1. amorphous SiO2/largely crystalline HfO2 with an oxide layer whose cations are 75% Ge and 25% Sr: r2SCAN with HSE06's opening (remark: a learned potential made the glass) calculated slab band gap 4.693 eV
2. amorphous SiO2/largely crystalline HfO2 with an oxide layer whose cations are 75% P and 25% Pr: r2SCAN with HSE06's opening (remark: a learned potential made the glass; 4f levels left out) calculated slab band gap 4.774 eV
3. amorphous SiO2/largely crystalline HfO2 with an oxide layer of 75% In and 25% V: r2SCAN with HSE06's opening (remark: a learned potential made the glass) calculated slab band gap 3.494 eV
4. amorphous SiO2/predominantly crystalline HfO2 with an oxide layer of phosphorus at 10.9×10¹⁴ cations/cm²: r2SCAN with HSE06's opening (remark: a learned potential made the glass; this method failed its lab check) calculated slab band gap 4.353 eV